Within r²SCAN+rVV10, C₇H₇ClO₂S [P2₁/c] is found to have a Cl quadrupolar coupling constant C_Q (absolute value) of 68.8 MHz and a highest-frequency Cl NQR line of 34.4 MHz.
Within r²SCAN+U, Rb₂NaPuCl₆ [P2₁/c] is found to have a magnetic moment at the Pu site of 4.71 μB.
Within r²SCAN, the (010) face of Fe₁₅Pt₄₀As [P1] is found to have an E_surf of 1.8 J/m².
Within r²SCAN+rVV10, Al(110) [Fm3̄m] on Sc₂Si₂O₇(110) [C2/m] (remark: this method failed a lab check: work of separation) is found to have a work per unit area to separate the interface into two free surfaces of 0.716 J/m².
Within r²SCAN+rVV10, Ni₃Si(111) [Pm3̄m] on MoSe₂(0001) [P6₃/mmc] is found to have a minimum interfacial distance of 2.40 Å and an interfacial dipole energy of 0.49 eV.
Eu(BH₄)₂ (europium borohydride) [Fdd2] was studied in r²SCAN, where its electron effective mass along the c axis equals 0.44 m₀, its electron effective mass along the a axis equals 0.56 m₀ and its effective electron mass in the b direction equals 1.1 m₀.
Within r²SCAN, a dilute As solute in Hf3AlN [Cmcm] (remark: it replaces Al) is found to have a solution enthalpy at the solid solubility limit of 0.19 eV and a volume change ΔV of -3.6 Å³ per solute atom.
Within HSE06+D3, spherocobaltite (cobaltous carbonate) (remark: D3 may have made this false) is found to have a spin moment at the Co site of 2.65 μB.
SrZrO₃(100) [Pm3̄m] deposited on Sr₃Sn₂O₇(100) [Cmcm] was studied in r²SCAN+rVV10 with HSE06 band edges, where its band offset VBM(SrZrO₃) − VBM(Sr₃Sn₂O₇) equals 0.540 eV and its band offset CBM(SrZrO₃) − CBM(Sr₃Sn₂O₇) equals 1.26 eV.
NiAl(111) [Pm3̄m] on HfW₂(111) [Fd3̄m] was studied in r²SCAN+rVV10, where its work per unit area to separate the interface into two free surfaces equals 4.88 J/m², its minimum interfacial distance equals 2.33 Å and its contact potential difference equals -0.693 eV.
The (110) face of VMo [Pm3̄m] (6.4 Å slab) was studied in r²SCAN+rVV10, where its workfunction equals 4.8 eV.
La₂Os₂Cl [P6₃/mmc] was studied in r²SCAN+rVV10, where its Re ε_r at 633 nm wavelength equals 7.1 and its Im(ε) at 633 nm equals 10.
MoTeO₆ [R3̄] (at T = 300 K) was studied in r²SCAN, where its lattice thermal conductivity equals 21 W/(m K), its isotopically pure lattice thermal conductivity equals 21 W/(m K), its lattice thermal conductivity κ_L for 100 nm grains equals 14 W/(m K), its lattice thermal diffusivity α_L equals 8.2 mm²/s, its volumetric specific heat at constant volume equals 2.50 MJ/(m³ K) and its heat-capacity-weighted phonon–phonon linewidth in per cent of frequency equals 1.8.
Within r²SCAN, Sr₂Mg₃Zn₂ [C2/m] is found to have a n(Zn 3d) per atom summed over filled states of 10 and a barycentre of the filled part of the Zn 3d band referenced to the Fermi energy of -7.33 eV.
Fm-3m Rh(100) on I-4 Hg2GeSe4(001) was studied in r²SCAN+rVV10 (remark: this method failed a lab check: work of separation), where its work per unit area to separate the interface into two free surfaces equals 2.39 J/m².
RbCoAsF₆ [P1] was studied in r²SCAN+U, where its effective mass of holes at 2° to the a-axis equals 10 m₀.